Calculated properties

crystal; symmetry; system; theory; remark; harmonic mean of the directional hole effective masses [m0]
C₉H₈BrNS; P-1; at 0.5 GPa; TASK; doubtful: the cells may differ in a second way, such as a distortion that only some of them made, so their differences needn't come from the stated change; 3.623
NaBrF₂; P6₃/mmc; -; DFT-LDA; -; 1.085